formula  symmetry  theory  remark  result
hexagonal BaTiO<sub>3</sub>  -  SevenNet-0+D3(BJ) (machine-learned potential)  -  cell volume 400.0 Å³; number of formula units Z 6
NiAs-type CrTe  P63/mmc  DFT-PBE  -  cell volume 93.19 Å³; number of atoms in the cell 4
Sn<sub>2</sub>SiO<sub>4</sub>  C2/c, no. 15  r²SCAN+rVV10  -  cell volume (28 atoms) 515.2 Å³
TiTaRu<sub>2</sub>  P4/mmm, no. 123  MACE-MPA-0 (machine-learned potential)  -  cell volume 60.61 Å³; number of atoms in the cell 4; volume per atom 15.15 Å³
TiCuAl  Imma  SOGGA  -  cell volume 169.9 Å³; number of atoms in the cell 12
cubic perovskite SrSnO<sub>3</sub>  -  WC  -  cell volume 68.46 Å³; number of formula units Z 1
LaY<sub>5</sub>Al<sub>4</sub>  P4/mmm, no. 123  DFT-PBEsol  -  cell volume (10 atoms) 247.1 Å³
CdZn<sub>3</sub>SeTe<sub>3</sub>  Amm2, no. 38  PET-MAD-S 1.6 (machine-learned potential)  -  cell volume 457.2 Å³; number of atoms in the cell 16
Li<sub>2</sub>ZnSiSeSTe<sub>2</sub>  P1, no. 1  PET-MAD-S 1.6+D3(BJ) (machine-learned potential)  -  cell volume (8 atoms) 190.2 Å³
rock-salt LaO  Fm-3m  rSCAN  -  cell volume (Z = 4) 135.7 Å³
Mg<sub>3</sub>Cd<sub>5</sub>Se<sub>2</sub>Te<sub>6</sub>  R3m, no. 160  PET-OMat-S (machine-learned potential)  -  cell volume (hexagonal axes) 1626 Å³; number of atoms in the cell 48; volume per atom 33.87 Å³
Pb2Zn2SSe3  Pm  DFT-r2SCAN  doubtful: it relaxed to a cell whose proportions differ from the given one's by over 8%  cell volume 206.2 Å³; number of formula units Z 1